DFT results

DFT-r2SCAN predicts that NiPt5Zn6 in P2/m has a Ni-site V_zz of 2.37 ×10²¹ V/m², a nickel electric field gradient (EFG) asymmetry parameter of 0.28, a Ni NQCC (absolute value) of 9.30 MHz and a highest pure quadrupole resonance frequency of nickel of 4.71 MHz.

DFT-r2SCAN predicts that GaTiV3Se8 in #160 has a Ga-site V_zz of 0.38 ×10²¹ V/m², a gallium electric field gradient (EFG) asymmetry parameter of 0.00, a Ga NQCC (absolute value) of 1.57 MHz, a highest pure quadrupole resonance frequency of gallium of 0.783 MHz, a Ti-site V_zz of 0.82 ×10²¹ V/m² and a titanium electric field gradient (EFG) asymmetry parameter of 0.00.

r²SCAN+rVV10 predicts that Cs2Cd3Br8 in #12 has a Cs-site V_zz of -9.31 ×10²¹ V/m², a cesium electric field gradient (EFG) asymmetry parameter of 0.28, a Cs NQCC (absolute value) of 0.772 MHz and a highest pure quadrupole resonance frequency of cesium of 0.164 MHz.

DFT-r2SCAN predicts that Y3ZrCu4 in P4/mmm has a Zr-site V_zz of 7.43 ×10²¹ V/m², a zirconium electric field gradient (EFG) asymmetry parameter of 0.00, a Zr NQCC (absolute value) of 31.6 MHz and a highest pure quadrupole resonance frequency of zirconium of 9.49 MHz.

DFT-r2SCAN gives SrYNiSe3 in #12 a Sr-site V_zz of 2.35 ×10²¹ V/m², a strontium electric field gradient (EFG) asymmetry parameter of 0.86, a Sr NQCC (absolute value) of 17.3 MHz, a highest pure quadrupole resonance frequency of strontium of 2.71 MHz, a Ni-site V_zz of 12.7 ×10²¹ V/m² and a nickel electric field gradient (EFG) asymmetry parameter of 0.19.

DFT-r2SCAN predicts that Ba2ScAsO6 in #225 has a Ba-site V_zz of 0.00 ×10²¹ V/m², a Sc-site V_zz of 0.00 ×10²¹ V/m², an As-site V_zz of 0.00 ×10²¹ V/m², an O-site V_zz of 11.2 ×10²¹ V/m², an oxygen electric field gradient (EFG) asymmetry parameter of 0.00 and an O NQCC (absolute value) of 6.91 MHz.

DFT-r2SCAN gives Mn5Si3-type Y5Si3 a Si-site V_zz of 3.05 ×10²¹ V/m² and a silicon electric field gradient (EFG) asymmetry parameter of 0.05.

DFT-r2SCAN predicts that CsRb2MgF5 in #71 has a Cs-site V_zz of 14.7 ×10²¹ V/m², a cesium electric field gradient (EFG) asymmetry parameter of 0.35, a Cs NQCC (absolute value) of 1.22 MHz, a highest pure quadrupole resonance frequency of cesium of 0.257 MHz, a Rb-site V_zz of -5.27 ×10²¹ V/m² and a rubidium electric field gradient (EFG) asymmetry parameter of 0.14.

r²SCAN+rVV10 gives YSbBr6 in #5 an Y-site V_zz of 0.83 ×10²¹ V/m², an yttrium electric field gradient (EFG) asymmetry parameter of 0.22, a Sb-site V_zz of -0.38 ×10²¹ V/m², an antimony electric field gradient (EFG) asymmetry parameter of 0.35, a Sb NQCC (absolute value) of 5.00 MHz and a highest pure quadrupole resonance frequency of antimony of 1.47 MHz.

r²SCAN+rVV10 predicts that Cs2TlScI6 in #148 has a Cs-site V_zz of 2.14 ×10²¹ V/m², a cesium electric field gradient (EFG) asymmetry parameter of 0.00, a Cs NQCC (absolute value) of 0.177 MHz, a highest pure quadrupole resonance frequency of cesium of 0.038 MHz, a Tl-site V_zz of 4.43 ×10²¹ V/m² and a thallium electric field gradient (EFG) asymmetry parameter of 0.00.

DFT-r2SCAN predicts that Mg7Cu in P-6m2 has a Cu-site V_zz of -0.20 ×10²¹ V/m², a copper electric field gradient (EFG) asymmetry parameter of 0.00, a Cu NQCC (absolute value) of 1.05 MHz and a highest pure quadrupole resonance frequency of copper of 0.526 MHz.

DFT-r2SCAN predicts that Ca3CuZn2 in Pnma has a Cu-site V_zz of 3.26 ×10²¹ V/m², a copper electric field gradient (EFG) asymmetry parameter of 0.01, a Cu NQCC (absolute value) of 17.3 MHz and a highest pure quadrupole resonance frequency of copper of 8.66 MHz.